Calculated properties

crystal  symmetry  theory  PDOS(E_F) of yttrium 4d orbitals per eV per atom of Y  PDOS(E_F) of copper 3d orbitals per eV per atom of Cu  PDOS(E_F) of gallium 4s orbitals per eV per atom of Ga  PDOS(E_F) of gallium 4p orbitals per eV per atom of Ga  PDOS(E_F) of tin 5s orbitals per eV per atom of Sn  PDOS(E_F) of tin 5p orbitals per eV per atom of Sn
Sn2Ga3CuY3  P-62m  r2SCAN  0.56  0.12  0.050  0.17  0.012  0.23